DFT results

DFT-r2SCAN run on Ra2Ag5CmS6 in C2/m finished: DOS effective mass md* of the conduction band = 0.34 m_0, 300 K effective density of conduction-band states NC = 5e+18 cm⁻³, energy distance to the next-lowest conduction band with the same spin orientation = 0.46 eV, hole mass = 1.0 m_0, mh* (DOS) = 1.1 m_0, hole effective density of states (Nv) at 300 K = 2.9e+19 cm⁻³
DFT-r2SCAN run on Pb2CuPaS5 in Cmc21 finished: DOS effective mass md* of the conduction band = 11 m_0, 300 K effective density of conduction-band states NC = 9.1e+20 cm⁻³, splitting between the lowest and second-lowest conduction bands = 0.00 eV, hole mass = 1.4 m_0, mh* (DOS) = 2.2 m_0, hole effective density of states (Nv) at 300 K = 8.1e+19 cm⁻³
r²SCAN+rVV10 run on C6H4F2O in P212121 finished: DOS effective mass md* of the conduction band = 6.7 m_0, 300 K effective density of conduction-band states NC = 4.3e+20 cm⁻³, splitting between the lowest and second-lowest conduction bands = 0.00 eV, hole mass = 6.4 m_0, mh* (DOS) = 12 m_0, hole effective density of states (Nv) at 300 K = 1e+21 cm⁻³
r²SCAN+rVV10 run on Rb2AgYbCl6 in Fm-3m finished: DOS effective mass md* of the conduction band = 5.4 m_0, 300 K effective density of conduction-band states NC = 3.2e+20 cm⁻³, energy distance to the next-lowest conduction band with the same spin orientation = 4.11 eV, hole mass = 1.1 m_0, mh* (DOS) = 5.6 m_0, hole effective density of states (Nv) at 300 K = 3.3e+20 cm⁻³